Calculated properties

Calculations on orthorhombic CdMgSe2 (Pna21) with r2SCAN+rVV10 yield a total spin moment of 0.00 μB/formula unit.

Calculations on NaLiCoS2 (Cm) with LDA yield a total spin moment of 0.00 μB/formula unit.

With r2SCAN+rVV10, we obtain for orthorhombic HILi2O (Pnma) a total magnetic moment per formula unit of 0.00 μB.

Calculations on orthorhombic CrNbO4 (Cmmm) with PBEsol (remark: other calculations of this phase find no net moment) yield a net moment of 3.00 μB/formula unit.

With r2SCAN, we obtain for tetragonal Ba3Cd2Li5 (P4/mbm) a magnetic moment of 0.00 μB per formula unit.

With r2SCAN+rVV10, we obtain for RbSc2O3F (P21/m) a total magnetic moment per formula unit of 0.00 μB.

Calculations on monoclinic Ge2Pd5 (C2/c) with r2SCAN yield a magnetic moment per formula unit of 0.00 μB.

Calculations on triclinic CdCu2Ge3S8 (P1) with r2SCAN yield a net magnetisation of 0.00 μB per formula unit.

With r2SCAN, we obtain for hexagonal CPSc2 (P63/mmc) a total magnetic moment of 0.00 μB per formula unit.

With r2SCAN+rVV10, we obtain for rhombohedral In4S6Se2Zr (R3m) a magnetic moment per formula unit of 0.00 μB.

Calculations on tetragonal Mg6MnO8V (P4/mmm) with r2SCAN+U yield a net moment per formula unit of 0.00 μB.

With HSE06, we obtain for monoclinic LaLu3S6 (P21/m) a total magnetic moment of 0.00 μB per formula unit.

With PBEsol, we obtain for hexagonal FeO3SSc2 (P-6m2) (remark: another spin order may be lower) a net magnetic moment of 3.82 μB/formula unit.

With r2SCAN, we obtain for orthorhombic CuFe2O5Sr2 (Immm) a total spin moment of 0.00 μB per formula unit.

With r2SCANh, we obtain for monoclinic BLiO2 (P21) a total magnetic moment per formula unit of 0.00 μB.

Calculations on Fe4SbAs (Imma) with LDA (remark: another spin order may be lower) yield a magnetic moment per formula unit of 8.74 μB.

Calculations on orthorhombic B4MoU (Cmmm) with PBEsol (remark: doubtful) yield a magnetic moment per formula unit of 0.33 μB.

With r2SCAN+rVV10, we obtain for monoclinic Bi2NpSe6Tl3 (C2/m) a magnetic moment per formula unit of 0.00 μB.

With r2SCAN, we obtain for monoclinic InRuSc4 (C2/c) a total magnetic moment of 0.89 μB/formula unit.

Calculations on tetragonal Co2FeNPd (P4/mmm) with WC yield a total spin moment per formula unit of 6.03 μB.

Calculations on PaGe (Fm-3m) with r2SCAN yield a total magnetic moment of 0.00 μB per formula unit.

Calculations on tolbachite (Cl2Cu) (C2/m) with LDA yield a total magnetic moment of 0.08 μB/formula unit.

Calculations on rhombohedral Cs2FI (R-3m) with r2SCAN yield a net moment of 0.00 μB/formula unit.

Calculations on rhombohedral Cd2RbSb3Zn2 (R-3m) with r2SCAN+rVV10 yield a total magnetic moment of 0.00 μB/formula unit.

Calculations on Ir2NbAl (I4/mmm) with r2SCAN yield a total spin moment of 0.00 μB per formula unit.

With HSE06, we obtain for monoclinic Pt3S8V (C2/m) (remark: another spin order may be lower) a net moment per formula unit of 1.42 μB.

Calculations on Ta3Sb (Pm-3n) with r2SCAN yield a magnetic moment of 0.00 μB/formula unit.

Calculations on tetragonal Ba3O5Ti (I4/mcm) with r2SCAN+rVV10 yield a total spin moment of 0.00 μB/formula unit.

Calculations on MnNiZn6 (P4/mmm) with r2SCAN (remark: other calculations of this phase find no net moment) yield a net magnetisation of 3.21 μB per formula unit.

With r2SCAN, we obtain for tetragonal Ga5GeNb2 (P-4m2) a total spin moment of 0.00 μB per formula unit.

With PBE0, we obtain for Mn3Ta2O8 (I41/a) (remark: in its own antiferromagnetic order) a total magnetic moment per formula unit of 0.00 μB.

With r2SCAN, we obtain for rhombohedral GaInO4Zn (R3m) a total spin moment per formula unit of 0.00 μB.